Calculated properties

Compound & Space group & Case & Method & Density of electronic states g(E) within roughly 0.4 eV on either side of the Fermi level [states/eV per atom] \\
\hline
CuAu7 & Fm-3m & Ni substituting for Au (next to 12 Au), 3.57% Ni & PBE & 0.371 \\
tetragonal NiOsAl2 & P4/mmm, #123 & - & vdW-DF-C09 & 0.290 \\